Calculated properties

With DFT (LDA), we obtain for TlCl in Fm-3m a unit cell volume (8 atoms) of 241.2 Å³.
With DFT-PBEsol, we obtain for cubic CsGeBr3 a unit cell volume of 165.6 Å³ and a number of atoms in the cell of 5.
Calculations on Sc2SnO5 in Cmcm with DFT-r2SCAN yield a unit cell volume of 427.5 Å³ and a number of formula units Z of 4.
With PET-OMat-S (machine-learned potential), we obtain for Ti3Co2NiSi3 in Amm2 a unit-cell volume (18 atoms) of 234.8 Å³.
With vdW-DF3-opt2, we obtain for In3GaAlP5 in R3m a unit cell volume (hexagonal axes) of 711.1 Å³, a number of formula units Z of 3 and a volume per atom of 23.70 Å³.
With DFT-PBEsol, we obtain for Ta3W2C5 in Immm a unit cell volume of 213.0 Å³ and a number of formula units Z of 2.
Calculations on CdSnF4 in Aem2 with DFT-r2SCAN yield a conventional cell volume (24 atoms) of 363.1 Å³.
Calculations on Ca3RuCu2 in Cmcm with DFT-r2SCAN yield a unit cell volume of 558.5 Å³ and a number of formula units Z of 4.
Calculations on BaCaHf2O6 in P4/mmm with DFT-PBE yield a volume of the conventional unit cell of 142.0 Å³ and a number of formula units Z of 1.
With SevenNet-l3i5 (machine-learned potential), we obtain for CsZnAlF6 in P312 a unit cell volume of 159.1 Å³ and a number of formula units Z of 1.
With PET-OMat-S (machine-learned potential), we obtain for IrPt3 in Pm-3m a volume of the unit cell of 61.42 Å³ and a number of formula units Z of 1.
With DFT-r2SCAN, we obtain for Ba3Gd4O9 in R3 a cell volume (hexagonal axes, Z = 3) of 850.1 Å³.
With PET-MAD-S 1.6 (machine-learned potential), we obtain for Ba8CuAu3 in C2/m a conventional cell volume (Z = 2) of 992.9 Å³.
Calculations on CoV2O6 in I4/mmm with r2SCAN+U yield a volume of the conventional unit cell of 978.1 Å³ and a number of atoms in the cell of 36.
With HSEsol, we obtain for Ta2NbRu6Pt3 in C2/m a volume of the unit cell (24 atoms) of 342.6 Å³.
Calculations on NaGaH4 in P21/c with r2SCANh yield a unit cell volume (Z = 2) of 121.0 Å³.